Calculated properties

When hexagonal HgLi in P63/mmc, hexagonal is calculated with r2SCAN, the cell volume V is 80.60 Å³ and the number of formula units Z is 2.